intermetallic Dy6Zn23 (Fm-3m) was studied in r2SCAN, where its number of electrons outside the atoms per formula unit equals 0.25.
intermetallic Ti4FeIr (P4/mmm) was studied in r2SCAN, where its number of electrons outside the atoms per formula unit equals 0.14.